Q: What does DFT (PBEsol) give for Ta₂Ti₂CN (P3m1, No. 156)?
A: The cell volume is 77.57 Å³, the number of atoms in the cell is 6 and the volume per atom is 12.93 Å³.

Q: What does BLYP give for YSO (Cmce, No. 64)?
A: The cell volume is 422.5 Å³, the number of atoms in the cell is 24 and the volume per atom is 17.60 Å³.

Q: What does Stillinger-Weber (force field) give for zinc telluride (P6₃mc, No. 186)?
A: The cell volume is 567.8 Å³ and the number of atoms in the cell is 20.

Task: estimate the DFT (PBEsol) result for Zn₂SSe (I4̄2d, No. 122).
Answer: cell volume 331.5 Å³ and number of atoms in the cell 16

Task: estimate the hybrid DFT (HSE06) result for Zn₇Be₅Si₆O₂₄ (P1, No. 1).
Answer: cell volume (Z = 1) 451.1 Å³

Q: What does DFT (r2SCAN) give for LiCu₂F₆ (P4₂/mnm, No. 136)?
A: The cell volume is 189.5 Å³ and the number of formula units Z is 2.

Q: What does DFT (LDA) give for CdHgV₄O₈ (F4̄3m, No. 216) (remark: not the ground state)?
A: The cell volume (56 atoms) is 634.8 Å³.

Task: estimate the r2SCAN+rVV10 result for BiZn3O3F5 (P2/m).
Answer: cell volume (24 atoms) 285.1 Å³

Q: What does DFT (PBE) give for Y₃CoAl₃Si₂ (P6̄2m, No. 189)?
A: The cell volume is 170.0 Å³ and the number of atoms in the cell is 9.

Task: estimate the r2SCAN+rVV10 result for CuWF₈ (P1̄, No. 2).
Answer: cell volume (Z = 4) 529.2 Å³

Q: What does r2SCAN+rVV10 give for Tl₂CuPdCl₆ (P2₁/m, No. 11)?
A: The cell volume is 514.8 Å³, the number of formula units Z is 2 and the volume per atom is 25.74 Å³.

Q: What does DFT (r2SCAN) give for Y2TaRu5B2 (P4/mbm)?
A: The cell volume is 288.4 Å³ and the number of atoms in the cell is 20.